Simulation summary

We ran DFT (r2SCAN) on the yttrium hafnium boride YHf2B6 (P6/mmm) and found that its cell volume V (Z = 1) is 94.91 Å³.

When In2NP (P3m1) is calculated with DFT (r2SCAN), the conventional cell volume is 81.48 Å³ and the number of formula units Z is 1.

When intermetallic MgCd2Zn (Fm-3m) is calculated with PET-OMAD-S (machine-learned potential), the unit cell volume is 303.4 Å³ and the number of atoms in the cell is 16.

When the potassium palladium chloride K10Pd5Cl24 (P4mm) is calculated with HSEsol, the volume of the conventional unit cell is 1069 Å³ and the number of atoms in the cell is 39.

When YSc4AlGaN7 (Cm) is calculated with DFT (PBEsol), the unit cell volume (28 atoms) is 311.1 Å³.

We ran MACE-MPA-0 (machine-learned potential) on the strontium calcium hafnium oxide SrCaHf2O6 (I-42m) and found that its unit-cell volume is 270.8 Å³ and its number of formula units Z is 2.

We ran optB88-vdW on 1T-HfSe2 (P-3m1) and found that its unit cell volume (Z = 1) is 76.08 Å³.

When AgIn3P2Se2 (P-4m2) is calculated with SG4, the unit cell volume (8 atoms) is 210.1 Å³.

When cubic ReO3 is calculated with PET-MAD-S 1.6 (machine-learned potential), the unit cell volume (Z = 1) is 52.58 Å³ and the volume per atom is 13.14 Å³.

We ran DFT (r2SCAN) on SrB2P2O9 (C2) and found that its unit cell volume is 323.4 Å³, its number of atoms in the cell is 28 and its volume per atom is 11.55 Å³.

When In3AlN2As2 (Pmm2) is calculated with PET-MAD-S 1.6 (machine-learned potential), the cell volume V (8 atoms) is 158.1 Å³.

When CdZn3S2Te2 (R3m) is calculated with Stillinger-Weber (force field), the volume of the unit cell (hexagonal axes) is 599.8 Å³, the number of formula units Z is 3 and the volume per atom is 24.99 Å³.

We ran DFT-LDA on Sc4Se3Te3 (P2/m) and found that its cell volume V is 254.5 Å³, its number of formula units Z is 1 and its volume per atom is 25.45 Å³.

When GdAu2Al (Fm-3m) is calculated with DFT (r2SCAN), the unit cell volume is 319.7 Å³ and the number of atoms in the cell is 16.

We ran r2SCAN+D3(BJ) on BiIn3Se6 (Pm) and found that its conventional cell volume is 269.3 Å³, its number of formula units Z is 1 and its volume per atom is 26.93 Å³.

We ran DFT (r2SCAN) on the cerium plutonium oxide CePuO5 (C2/c) and found that its unit-cell volume (Z = 4) is 446.6 Å³ and its volume per atom is 15.95 Å³.

When the cesium copper scandium iodide Cs2CuScI6 (Fm-3m) is calculated with r2SCAN+rVV10, the volume of the conventional unit cell is 1515 Å³, the number of formula units Z is 4 and the volume per atom is 37.88 Å³.

We ran PET-OMAD-S (machine-learned potential) on the strontium lithium telluride SrLi2Te2 (I4/mmm) and found that its unit cell volume is 258.7 Å³ and its number of formula units Z is 2.

When the lanthanum bismuth sulfide LaBi3S6 (P21/c) is calculated with r2SCAN+rVV10, the conventional cell volume is 998.0 Å³ and the number of formula units Z is 4.

We ran DFT (r2SCAN) on LiMgP (P63mc) and found that its unit cell volume is 108.4 Å³ and its number of formula units Z is 2.

We ran r2SCAN+rVV10 on LaMo6Se4S4 (P1) and found that its volume of the unit cell is 296.4 Å³ and its number of formula units Z is 1.

We ran DFT (r2SCAN) on orthorhombic CsPbBr3 (Pnma) and found that its cell volume (20 atoms) is 769.3 Å³.

When InSeI (P3m1) is calculated with optB88-vdW, the unit-cell volume is 95.46 Å³ and the number of formula units Z is 1.

We ran r2SCAN+SOC on HfTi3C2 (Pm) and found that its unit cell volume is 83.98 Å³, its number of atoms in the cell is 6 and its volume per atom is 14.00 Å³.